DFT results

rhombohedral chromium trifluoride (CrF3) in R-3c, rhombohedral, calculated at 300 K; r2SCAN+U; lattice thermal conductivity (a): 16 W/(m K); lattice thermal conductivity (b): 16 W/(m K); lattice thermal conductivity (c): 26 W/(m K)
monoclinic MnTi2O5 in C2/c, monoclinic, calculated at 600 K; r2SCAN+U; lattice thermal conductivity (a): 3.4 W/(m K); lattice thermal conductivity (b): 2.9 W/(m K); lattice thermal conductivity (c): 3.5 W/(m K)
CsMnBr3 in P63/mmc, at 300 K; r2SCAN+U+rVV10; lattice thermal conductivity (a): 0.45 W/(m K); lattice thermal conductivity (b): 0.45 W/(m K); lattice thermal conductivity (c): 1.5 W/(m K)
double perovskite La2MgZrO6, calculated at 300 K; r2SCAN; lattice thermal conductivity (a): 4.0 W/(m K); lattice thermal conductivity (b): 3.4 W/(m K); lattice thermal conductivity (c): 4.0 W/(m K)